DFT results

DFT (r2SCAN) gives IrPtSn₄ (P4/mmm) (biaxially strained by +1.6% in the (001) plane, cell otherwise fixed) (remark: without LO-TO splitting) a maximum zone-center phonon frequency (no LO-TO splitting) of 183 cm-1. DFT (PBEsol) predicts that CuCo₂Al₃ (P4/mmm) (cell parameters taken from AgCo₂Al₃) (remark: without LO-TO splitting) has a maximum zone-center phonon frequency (no LO-TO splitting) of 329 cm-1. r2SCAN+rVV10 gives As2Se2S (R3m) (remark: has imaginary modes; without LO-TO splitting) a maximum zone-center phonon frequency (no LO-TO splitting) of 297 cm-1. SevenNet-0 (machine-learned potential) gives LaZnAl (Imm2) (biaxially strained by +2% in the (001) plane, cell otherwise fixed) (remark: without LO-TO splitting) a maximum zone-center phonon frequency (no LO-TO splitting) of 207 cm-1. DFT (PBEsol) gives Pt₄Pd₃Si (I4/mmm) (+3.38% [110]/[001] shear strain) (remark: without LO-TO splitting) a maximum zone-center phonon frequency (no LO-TO splitting) of 259 cm-1. DFT (PBEsol) predicts that Pb₃CdSTe₃ (Amm2) (remark: without LO-TO splitting) has a maximum zone-center phonon frequency (no LO-TO splitting) of 200 cm-1. DFT (r2SCAN) gives CaTe (P63/mmc) (at 1.5 GPa) (remark: without LO-TO splitting) a maximum zone-center phonon frequency (no LO-TO splitting) of 261 cm-1. DFT (r2SCAN) predicts that Cs₂CuPbF₆ (Fm-3m) (remark: doubtful: the result may have an error that comes from the set-up or the analysis; without LO-TO splitting) has a maximum zone-center phonon frequency (no LO-TO splitting) of 347 cm-1.